{"formula": "K2MoO2(P2O7)", "sg": "C2/c", "xc": "r2SCAN + SOC", "energy separation of the spin-split valence bands [meV]": 0.00, "linear spin-splitting coefficient for holes [eV Å]": 0.00, "conduction band spin-splitting energy [meV]": 0.00, "spin-splitting parameter α of the conduction band [eV Å]": 0.00}
{"formula": "C26H20N2", "sg": "C2, monoclinic", "xc": "r2SCAN + SOC", "energy separation of the spin-split valence bands [meV]": 0.00, "conduction band spin-splitting energy [meV]": 0.00}
{"formula": "CuBa2O2F", "sg": "R-3m, rhombohedral", "xc": "r2SCAN + SOC", "energy separation of the spin-split valence bands [meV]": 0.00, "linear spin-splitting coefficient for holes [eV Å]": 0.00, "conduction band spin-splitting energy [meV]": 0.00, "spin-splitting parameter α of the conduction band [eV Å]": 0.00}
{"formula": "AuZn2Na3O6", "sg": "C2/m, monoclinic", "xc": "r2SCAN + SOC", "energy separation of the spin-split valence bands [meV]": 0.00, "linear spin-splitting coefficient for holes [eV Å]": 0.00, "conduction band spin-splitting energy [meV]": 0.00, "spin-splitting parameter α of the conduction band [eV Å]": 0.00}
{"formula": "C13H12Cl2N2OZn", "sg": "P-1", "xc": "r2SCAN + SOC", "energy separation of the spin-split valence bands [meV]": 0.00, "linear spin-splitting coefficient for holes [eV Å]": 0.00, "conduction band spin-splitting energy [meV]": 0.00, "spin-splitting parameter α of the conduction band [eV Å]": 0.00}
{"formula": "Y6TeO12", "sg": "R-3", "xc": "r2SCAN + SOC", "energy separation of the spin-split valence bands [meV]": 0.00, "linear spin-splitting coefficient for holes [eV Å]": 0.00, "conduction band spin-splitting energy [meV]": 0.00, "spin-splitting parameter α of the conduction band [eV Å]": 0.00}
{"formula": "Sr4Na3CsCl12", "sg": "Im-3, cubic", "xc": "r2SCAN + SOC", "energy separation of the spin-split valence bands [meV]": 0.00, "linear spin-splitting coefficient for holes [eV Å]": 0.00, "conduction band spin-splitting energy [meV]": 0.00, "spin-splitting parameter α of the conduction band [eV Å]": 0.00}
{"formula": "Pb2O3", "sg": "Pnma, orthorhombic", "xc": "r2SCAN + SOC", "energy separation of the spin-split valence bands [meV]": 0.00, "linear spin-splitting coefficient for holes [eV Å]": 0.00, "conduction band spin-splitting energy [meV]": 0.00, "spin-splitting parameter α of the conduction band [eV Å]": 0.00}
{"formula": "KBaVO4", "sg": "Pnma", "xc": "r2SCAN + SOC", "energy separation of the spin-split valence bands [meV]": 0.00, "linear spin-splitting coefficient for holes [eV Å]": 0.00, "conduction band spin-splitting energy [meV]": 0.00, "spin-splitting parameter α of the conduction band [eV Å]": 0.00}
{"formula": "Sn3Ba4O10", "sg": "I4/mmm, tetragonal", "xc": "r2SCAN + SOC", "energy separation of the spin-split valence bands [meV]": 0.00, "linear spin-splitting coefficient for holes [eV Å]": 0.00, "conduction band spin-splitting energy [meV]": 0.00, "spin-splitting parameter α of the conduction band [eV Å]": 0.00}
{"formula": "C34H26", "sg": "P-1, triclinic", "xc": "r2SCAN + SOC", "energy separation of the spin-split valence bands [meV]": 0.00, "linear spin-splitting coefficient for holes [eV Å]": 0.00, "conduction band spin-splitting energy [meV]": 0.00, "spin-splitting parameter α of the conduction band [eV Å]": 0.00}
{"formula": "Nb2CaLiO6F", "sg": "I-4m2, tetragonal", "xc": "r2SCAN + SOC", "energy separation of the spin-split valence bands [meV]": 0.00, "conduction band spin-splitting energy [meV]": 0.00}
{"formula": "ZrY2K2Se6", "sg": "C2/m, monoclinic", "xc": "r2SCAN + SOC", "energy separation of the spin-split valence bands [meV]": 0.00, "linear spin-splitting coefficient for holes [eV Å]": 0.00, "conduction band spin-splitting energy [meV]": 0.00, "spin-splitting parameter α of the conduction band [eV Å]": 0.00}
{"formula": "WLa2O6", "sg": "P2/c, monoclinic", "xc": "r2SCAN + SOC", "energy separation of the spin-split valence bands [meV]": 0.00, "linear spin-splitting coefficient for holes [eV Å]": 0.00, "conduction band spin-splitting energy [meV]": 0.00, "spin-splitting parameter α of the conduction band [eV Å]": 0.00}
{"formula": "WAgAsO6", "sg": "P-31c, trigonal", "xc": "r2SCAN + SOC", "energy separation of the spin-split valence bands [meV]": 0.00, "linear spin-splitting coefficient for holes [eV Å]": 0.00, "conduction band spin-splitting energy [meV]": 0.00, "spin-splitting parameter α of the conduction band [eV Å]": 0.00}
{"formula": "MoIn2Ba3O9", "sg": "Immm, orthorhombic", "xc": "r2SCAN + SOC", "energy separation of the spin-split valence bands [meV]": 0.00, "linear spin-splitting coefficient for holes [eV Å]": 0.00, "conduction band spin-splitting energy [meV]": 0.00, "spin-splitting parameter α of the conduction band [eV Å]": 0.00}
{"formula": "NbInF6", "sg": "R-3m, rhombohedral", "xc": "r2SCAN + SOC", "energy separation of the spin-split valence bands [meV]": 0.00, "linear spin-splitting coefficient for holes [eV Å]": 0.00, "conduction band spin-splitting energy [meV]": 0.00, "spin-splitting parameter α of the conduction band [eV Å]": 0.00}
{"formula": "α-oxalic acid (C2H2O4)", "xc": "r2SCAN + SOC", "energy separation of the spin-split valence bands [meV]": 0.00, "linear spin-splitting coefficient for holes [eV Å]": 0.00, "conduction band spin-splitting energy [meV]": 0.00, "spin-splitting parameter α of the conduction band [eV Å]": 0.00}
{"formula": "PbCd2UO6", "sg": "R-3", "xc": "r2SCAN + SOC", "energy separation of the spin-split valence bands [meV]": 0.00, "linear spin-splitting coefficient for holes [eV Å]": 0.00, "conduction band spin-splitting energy [meV]": 0.00, "spin-splitting parameter α of the conduction band [eV Å]": 0.00}
{"formula": "C14H20N2O2", "sg": "P21/c, monoclinic", "xc": "r2SCAN + SOC", "energy separation of the spin-split valence bands [meV]": 0.00, "linear spin-splitting coefficient for holes [eV Å]": 0.00, "conduction band spin-splitting energy [meV]": 0.00, "spin-splitting parameter α of the conduction band [eV Å]": 0.00}
{"formula": "CsLaTe2", "sg": "P63/mmc", "xc": "r2SCAN + SOC", "energy separation of the spin-split valence bands [meV]": 0.00, "linear spin-splitting coefficient for holes [eV Å]": 0.00, "conduction band spin-splitting energy [meV]": 0.00, "spin-splitting parameter α of the conduction band [eV Å]": 0.00}
{"formula": "W2KCs3S8", "sg": "P-3m1, trigonal", "xc": "r2SCAN + SOC", "energy separation of the spin-split valence bands [meV]": 0.00, "linear spin-splitting coefficient for holes [eV Å]": 0.00, "conduction band spin-splitting energy [meV]": 0.00, "spin-splitting parameter α of the conduction band [eV Å]": 0.00}
{"formula": "Cs2ZnBr4", "sg": "Pnma", "xc": "r2SCAN + SOC", "energy separation of the spin-split valence bands [meV]": 0.00, "linear spin-splitting coefficient for holes [eV Å]": 0.00, "conduction band spin-splitting energy [meV]": 0.00, "spin-splitting parameter α of the conduction band [eV Å]": 0.00}
{"formula": "HgRb3Ge2Br9", "sg": "P-3m1, trigonal", "xc": "r2SCAN + SOC", "energy separation of the spin-split valence bands [meV]": 0.00, "linear spin-splitting coefficient for holes [eV Å]": 0.00, "conduction band spin-splitting energy [meV]": 0.00, "spin-splitting parameter α of the conduction band [eV Å]": 0.00}